crystal & space group & case & functional & result \\
\hline
SnGeSi4 & P3m1 & - & DFT (PBEsol) & lowest optical phonon at the zone centre (negative if imaginary) 56.29 cm⁻¹ \\
Na2Cr2TaSe6 & C2/m & - & DFT (r2SCAN) & sizes of spin moments (with spin-orbit coupling, Cr) 3.03 μB; sizes of spin moments (with spin-orbit coupling, Ta) 0.52 μB; net spin moment (with spin-orbit coupling) 6.97 μB per formula unit \\
Sr7Mn4O15 & P2_1/c & - & r2SCAN+U & energy above hull 0.0 meV/atom; density 5.23 g/cm³ \\
ScIrSi & Pnma & - & HSE06+SOC & undoped conductivity over relaxation time (c, 300 K) 39 ×10¹⁸ per Ω m s; undoped conductivity over relaxation time (c, 600 K) 43 ×10¹⁸ per Ω m s; undoped conductivity over relaxation time (c, 900 K) 48 ×10¹⁸ per Ω m s \\
Ca3LaTi4O12 & Pm & N substitutional on O (site 4 of 8), 1/24 substitution & DFT (r2SCAN) & lattice constant a 5.423 Å; lattice constant b 7.731 Å; lattice constant c 5.471 Å; mean distance from the doped site to its 2 nearest neighbours 1.933 Å; change in volume per atom 0.027 % \\
W2IrCo & I4/mmm & - & vdW-DF-cx & density of states within about 0.2 eV of the Fermi level 0.497 states/eV per atom; mean Fermi velocity 6.334 10⁵ m/s \\
BiNbO4 & P-1 & (10-2) surface & DFT (r2SCAN) & surface energy 0.69 J/m2 \\
AgScSe2(10-10) (P-3m1)/Al6Ge5(11-20) (R-3c) & - & - & r2SCAN+rVV10 with HSE06 band edges & valence offset (film less substrate) -0.575 eV; conduction offset (film less substrate) -0.0314 eV \\